Simulation summary

We ran r2SCAN meta-GGA on Al2Ge2PSr2 [C2/m] and found that its elastic constant (C46) is -10.9 GPa.
We ran r2SCAN meta-GGA on the La-Co-Rh-Au compound La6CoRh2Au [R3] and found that its elastic constant (C11) is 43.3 GPa, its elastic constant (C12) is 23.5 GPa, its elastic constant (C13) is 23.2 GPa, its elastic constant (C33) is 62.4 GPa, its elastic constant (C44) is 12.5 GPa and its elastic constant (C14) is 0.2 GPa.
When Al2Ga2GeO8 [C2/m] is calculated with r2SCAN meta-GGA, the elastic constant (C46) is -2.2 GPa.
When the Y-Sc-Ga compound YScGa3 [Cmcm] is calculated with r2SCAN meta-GGA, the elastic constant (C11) is 121 GPa, the elastic constant (C12) is 38.4 GPa, the elastic constant (C13) is 43.3 GPa, the elastic constant (C22) is 193 GPa, the elastic constant (C23) is 46.3 GPa and the elastic constant (C33) is 182 GPa.
We ran r2SCAN meta-GGA on Cu3S2TaTe2 [Cmm2] and found that its elastic constant (C44) is 20.8 GPa, its elastic constant (C55) is 19.2 GPa and its elastic constant (C66) is 29.1 GPa.
When Hf2ZrRu3 [P-3m1] is calculated with r2SCAN meta-GGA, the elastic constant (C11) is 334 GPa, the elastic constant (C12) is 129 GPa, the elastic constant (C13) is 149 GPa, the elastic constant (C33) is 312 GPa, the elastic constant (C44) is 122 GPa and the elastic constant (C14) is -29.1 GPa.
When silver iridium fluoride (AgIrF5) [C2/c] is calculated with r2SCAN meta-GGA, the elastic constant (C44) is -0.2 GPa, the elastic constant (C55) is 16.7 GPa, the elastic constant (C66) is 2.6 GPa, the elastic constant (C15) is -0.1 GPa, the elastic constant (C25) is 10.7 GPa and the elastic constant (C35) is -10.4 GPa.
When chromium manganese boride (CrMnB) [C2/m] is calculated with r2SCAN meta-GGA, the elastic constant (C44) is 210 GPa, the elastic constant (C55) is 174 GPa, the elastic constant (C66) is 176 GPa, the elastic constant (C15) is 5.4 GPa, the elastic constant (C25) is -19.0 GPa and the elastic constant (C35) is -3.3 GPa.
When the Hf-Zr-In compound HfZrIn2 [Cmmm] is calculated with r2SCAN meta-GGA, the elastic constant (C44) is 84.2 GPa, the elastic constant (C55) is 35.1 GPa and the elastic constant (C66) is 84.0 GPa.
We ran r2SCAN meta-GGA on the Sc-Mn-Pt compound ScMnPt6 [P4/mmm] and found that its elastic constant (C11) is 313 GPa, its elastic constant (C12) is 178 GPa, its elastic constant (C13) is 176 GPa, its elastic constant (C33) is 316 GPa, its elastic constant (C44) is 115 GPa and its elastic constant (C66) is 116 GPa.
When La2TiRh4As3 [P-4m2] is calculated with r2SCAN meta-GGA, the elastic constant (C11) is 205 GPa, the elastic constant (C12) is 97.7 GPa, the elastic constant (C13) is 124 GPa, the elastic constant (C33) is 190 GPa, the elastic constant (C44) is 51.2 GPa and the elastic constant (C66) is 71.8 GPa.
We ran r2SCAN meta-GGA on the Hf-Ir-Au-Al compound Hf3IrAu2Al3 [P-62m] and found that its elastic constant (C11) is 245 GPa, its elastic constant (C12) is 106 GPa, its elastic constant (C13) is 128 GPa, its elastic constant (C33) is 248 GPa and its elastic constant (C44) is 105 GPa.
We ran r2SCAN meta-GGA on strontium fluoride (Sr2F5) [Ibam] and found that its elastic constant (C11) is 129 GPa, its elastic constant (C12) is 44.3 GPa, its elastic constant (C13) is 52.3 GPa, its elastic constant (C22) is 106 GPa, its elastic constant (C23) is 47.5 GPa and its elastic constant (C33) is 163 GPa.
We ran r2SCAN meta-GGA on the Ho-Pd-Ga compound Ho3Pd2Ga9 [Immm] and found that its elastic constant (C11) is 174 GPa, its elastic constant (C12) is 79.4 GPa, its elastic constant (C13) is 59.8 GPa, its elastic constant (C22) is 117 GPa, its elastic constant (C23) is 84.0 GPa and its elastic constant (C33) is 174 GPa.
We ran r2SCAN meta-GGA on the La-Cu-Zn compound LaCu2Zn5 [Immm] and found that its elastic constant (C11) is 105 GPa, its elastic constant (C12) is 76.4 GPa, its elastic constant (C13) is 73.6 GPa, its elastic constant (C22) is 146 GPa, its elastic constant (C23) is 54.5 GPa and its elastic constant (C33) is 115 GPa.
When ferroelectric strontium bismuth niobate is calculated with r2SCAN meta-GGA, the elastic constant (C11) is 119 GPa, the elastic constant (C12) is 49.8 GPa, the elastic constant (C13) is 29.7 GPa, the elastic constant (C22) is 187 GPa, the elastic constant (C23) is 19.3 GPa and the elastic constant (C33) is 153 GPa.
We ran r2SCAN meta-GGA on the Rh-In-Sn compound Rh2InSn [I4/mmm] and found that its elastic constant (C11) is 209 GPa, its elastic constant (C12) is 142 GPa, its elastic constant (C13) is 145 GPa, its elastic constant (C33) is 201 GPa, its elastic constant (C44) is 50.3 GPa and its elastic constant (C66) is 77.8 GPa.
We ran r2SCAN meta-GGA on the Ba-Mg-Ga-Sn compound BaMgGaSn2 [I-4m2] and found that its elastic constant (C11) is 53.5 GPa, its elastic constant (C12) is 29.5 GPa, its elastic constant (C13) is 36.6 GPa, its elastic constant (C33) is 54.3 GPa, its elastic constant (C44) is 10.1 GPa and its elastic constant (C66) is 19.5 GPa.
We ran r2SCAN+rVV10 on barium lanthanum sulfide (Ba9La2S12) [C2/m] and found that its elastic constant (C46) is -10.1 GPa.
When strontium silver molybdenum oxide (Sr2AgMoO6) [P2_1/c] is calculated with r2SCAN meta-GGA (remark: elastically unstable), the elastic constant (C11) is 173 GPa, the elastic constant (C12) is 94.4 GPa, the elastic constant (C13) is 85.4 GPa, the elastic constant (C22) is 151 GPa, the elastic constant (C23) is 84.0 GPa and the elastic constant (C33) is 237 GPa.
When the La-Mg-Ni compound LaMg3Ni [P2_1/m] is calculated with r2SCAN meta-GGA, the elastic constant (C44) is 11.0 GPa, the elastic constant (C55) is 18.6 GPa, the elastic constant (C66) is 25.2 GPa, the elastic constant (C15) is 6.7 GPa, the elastic constant (C25) is 0.2 GPa and the elastic constant (C35) is -5.0 GPa.
We ran r2SCAN meta-GGA on AgFS [P-1] and found that its elastic constant (C44) is 17.7 GPa, its elastic constant (C55) is 26.1 GPa, its elastic constant (C66) is 9.0 GPa, its elastic constant (C14) is -0.2 GPa, its elastic constant (C15) is 0.7 GPa and its elastic constant (C16) is 6.7 GPa.
When Cu2C4N2H4SI2 [P-1] is calculated with r2SCAN+rVV10, the elastic constant (C45) is -2.8 GPa, the elastic constant (C46) is 3.0 GPa and the elastic constant (C56) is -0.4 GPa.
When fergusonite erbium tantalate [C2/c] is calculated with r2SCAN meta-GGA, the elastic constant (C44) is 67.1 GPa, the elastic constant (C55) is 105 GPa, the elastic constant (C66) is 70.8 GPa, the elastic constant (C15) is 9.4 GPa, the elastic constant (C25) is -8.3 GPa and the elastic constant (C35) is -24.7 GPa.
We ran r2SCAN meta-GGA on the Sc-Au-Zn compound Sc2Au2Zn3 [C2/m] and found that its elastic constant (C11) is 135 GPa, its elastic constant (C12) is 92.6 GPa, its elastic constant (C13) is 83.2 GPa, its elastic constant (C22) is 178 GPa, its elastic constant (C23) is 79.2 GPa and its elastic constant (C33) is 154 GPa.
We ran r2SCAN meta-GGA on LaPdAu2 [Cmcm] and found that its elastic constant (C44) is 31.5 GPa, its elastic constant (C55) is 37.2 GPa and its elastic constant (C66) is 17.8 GPa.
We ran r2SCAN meta-GGA on ZrCoNiZn [F-43m] and found that its elastic constant (C11) is 212 GPa, its elastic constant (C12) is 121 GPa and its elastic constant (C44) is 79.9 GPa.
We ran r2SCAN meta-GGA on Mg2O6SbSc [R3] and found that its elastic constant (C15) is -6.2 GPa.
We ran r2SCAN meta-GGA on orthorhombic lithium hexafluoroaluminate and found that its elastic constant (C44) is 45.0 GPa, its elastic constant (C55) is 30.8 GPa and its elastic constant (C66) is 36.7 GPa.
We ran r2SCAN meta-GGA on the La-Co-Cu compound La4CoCu2 [C2/m] and found that its elastic constant (C44) is 13.3 GPa, its elastic constant (C55) is 14.7 GPa, its elastic constant (C66) is 16.4 GPa, its elastic constant (C15) is -3.3 GPa, its elastic constant (C25) is 2.8 GPa and its elastic constant (C35) is -8.9 GPa.
We ran r2SCAN+U on F11OV4 [P1] and found that its elastic constant (C11) is 74.4 GPa, its elastic constant (C12) is 42.4 GPa, its elastic constant (C13) is -34.7 GPa, its elastic constant (C22) is 105 GPa, its elastic constant (C23) is -10.9 GPa and its elastic constant (C33) is 155 GPa.
We ran r2SCAN meta-GGA on strontium platinum tin oxide (Sr2PtSnO6) [P2_1/c] and found that its elastic constant (C11) is 252 GPa, its elastic constant (C12) is 137 GPa, its elastic constant (C13) is 130 GPa, its elastic constant (C22) is 246 GPa, its elastic constant (C23) is 101 GPa and its elastic constant (C33) is 284 GPa.